ordered Hf<sub>0.75</sub>Zr<sub>0.25</sub>O<sub>2</sub> (No. 115)
functional: MACE-MPA-0 (machine-learned potential)
volume of the conventional unit cell (12 atoms): 136.8 Å³